{"compound": "orthorhombic K₂NaInP₂", "space_group": "Ibam", "method": "HSE06", "unit cell volume (Z = 4) [Å³]": 660.0, "volume per atom [Å³]": 27.50}
{"compound": "trigonal B₂AsP", "space_group": "P3m1", "method": "r2SCAN+rVV10", "volume of the unit cell (4 atoms) [Å³]": 50.36}
{"compound": "orthorhombic ThRu₂SiC", "space_group": "Cmcm", "method": "r2SCAN", "unit cell volume [Å³]": 316.0, "number of formula units Z": 4, "volume per atom [Å³]": 15.80}
{"compound": "monoclinic K₃VO₃(O₂)", "space_group": "Cm", "method": "r2SCAN", "cell volume V (Z = 2) [Å³]": 302.8}
{"compound": "monoclinic Rb₂Mg₃O₄", "space_group": "C2/c", "method": "r2SCAN", "cell volume V (Z = 4) [Å³]": 562.0}
{"compound": "WReC2", "space_group": "Imm2", "method": "r2SCAN", "volume of the conventional unit cell [Å³]": 81.36, "number of formula units Z": 2}
{"compound": "tetragonal silver monochloride (AgCl)", "space_group": "P4₂/mnm", "method": "PBEsol", "unit cell volume (8 atoms) [Å³]": 213.1, "volume per atom [Å³]": 26.64}
{"compound": "InBr", "space_group": "Fm-3m", "method": "PBE", "unit cell volume (8 atoms) [Å³]": 301.2}
{"compound": "hexagonal LaZnGe", "space_group": "P6₃/mmc", "method": "optB88-vdW", "unit cell volume (6 atoms) [Å³]": 140.2}
{"compound": "orthorhombic CuPdSi₂O₆", "space_group": "Pmna", "method": "r2SCAN+U+rVV10", "unit-cell volume [Å³]": 233.4, "number of formula units Z": 2, "volume per atom [Å³]": 11.67}
{"compound": "CsCl-type ScRu", "method": "r2SCAN", "volume of the conventional unit cell [Å³]": 32.66, "number of formula units Z": 1}
{"compound": "CaLaRhCu", "space_group": "Amm2", "method": "r2SCAN", "unit cell volume [Å³]": 187.9, "number of formula units Z": 2}
{"compound": "tetragonal calcium magnesium orthosilicate (CaMgSiO₄)", "space_group": "I4̄", "method": "r2SCAN+rVV10", "cell volume V [Å³]": 172.1, "number of formula units Z": 2, "volume per atom [Å³]": 12.29}
{"compound": "tetragonal Ag₂Al", "space_group": "I4/mmm", "method": "r2SCAN", "cell volume V [Å³]": 98.02, "number of atoms in the cell": 6}
{"compound": "cubic Ba₂MnTeO₆", "space_group": "Fm3̄m", "method": "r2SCAN+U+rVV10", "cell volume [Å³]": 551.2, "number of atoms in the cell": 40, "volume per atom [Å³]": 13.78}
{"compound": "PtUTe", "space_group": "Imm2", "method": "PBE", "conventional cell volume [Å³]": 280.1, "number of atoms in the cell": 12}
{"compound": "tetragonal Ti₃Ni₂", "space_group": "P4/mmm", "method": "PBEsol", "unit cell volume (Z = 2) [Å³]": 137.7}
{"compound": "orthorhombic selenium(I) bromide (Se₂Br₂)", "space_group": "Aea2", "method": "r2SCAN+rVV10", "volume of the unit cell (16 atoms) [Å³]": 511.7}
{"compound": "orthorhombic Ta₂WO₈", "space_group": "Pmma", "method": "r2SCANh", "unit cell volume (Z = 4) [Å³]": 569.4}
{"compound": "Au", "space_group": "Fm-3m", "method": "PET-OMat-S (machine-learned potential)", "conventional cell volume [Å³]": 71.76, "number of atoms in the cell": 4}
{"compound": "trigonal BaSr₂Bi₂", "space_group": "P3̄m1", "method": "r2SCAN", "remark": "doubtful: two programs disagree under PBEsol", "unit-cell volume (Z = 1) [Å³]": 223.9}
{"compound": "hexagonal Mn₂VS₃", "space_group": "P6̄m2", "method": "r2SCAN+rVV10", "unit cell volume [Å³]": 199.3, "number of formula units Z": 2}
{"compound": "hexagonal close-packed elemental rubidium", "method": "MACE-MPA-0 (machine-learned potential)", "volume of the conventional unit cell [Å³]": 189.4, "number of atoms in the cell": 2}
{"compound": "triclinic SnTeSe", "space_group": "P1", "method": "LDA", "volume of the unit cell (9 atoms) [Å³]": 239.9, "volume per atom [Å³]": 26.65}
{"compound": "orthorhombic Rb₂Au₂HfS₄", "space_group": "C222", "method": "HISS+SOC", "conventional cell volume (Z = 2) [Å³]": 483.5}
{"compound": "ScPd", "space_group": "Pm-3m", "method": "r2SCAN", "unit-cell volume [Å³]": 35.74, "number of formula units Z": 1}
{"compound": "monoclinic HfTi₂S₆", "space_group": "C2/m", "method": "HSE06+D3(BJ)", "volume of the unit cell [Å³]": 343.1, "number of atoms in the cell": 18, "volume per atom [Å³]": 19.06}
{"compound": "TaNbCo6", "space_group": "P4/mmm", "method": "SevenNet-0 (machine-learned potential)", "volume of the conventional unit cell [Å³]": 96.79, "number of formula units Z": 1, "volume per atom [Å³]": 12.10}
{"compound": "monoclinic zirconium disilicide (ZrSi₂)", "space_group": "P2₁/m", "method": "r2SCAN+SOC", "unit cell volume [Å³]": 100.5, "number of atoms in the cell": 6, "volume per atom [Å³]": 16.75}
{"compound": "trigonal In₂B₄P₃Sb₃", "space_group": "P3m1", "method": "HSE06", "unit cell volume [Å³]": 230.5, "number of atoms in the cell": 12, "volume per atom [Å³]": 19.21}
{"compound": "Zn2AsBr", "space_group": "P-4m2", "method": "PBEsol", "unit cell volume (4 atoms) [Å³]": 97.17}
{"compound": "orthorhombic SnTeS₄", "space_group": "Pmn2₁", "method": "r2SCAN+D3(BJ)", "cell volume V [Å³]": 287.0, "number of formula units Z": 2}